{"compound": "LiHF2", "space_group": "R-3m", "method": "r2SCAN", "modulus of rigidity (G) [GPa]": 18.5, "E [GPa]": 49.9, "Poisson ratio (ν)": 0.35, "density [g cm⁻³]": 2.30, "bulk modulus (K) [GPa]": 49.2, "universal anisotropy index A^U": 9.5, "lab value": "density = 2.22 g/cm³"}